Crystal	Space group	Functional	Elastic stiffness C44 [GPa]	Elastic stiffness C55 [GPa]	Elastic stiffness C66 [GPa]	Elastic stiffness C15 [GPa]	Elastic stiffness C25 [GPa]	Elastic stiffness C35 [GPa]
Al₇Cu₄Mg₃	C2/m	r²SCAN	59.0	36.2	43.2	-9.0	5.7	-3.0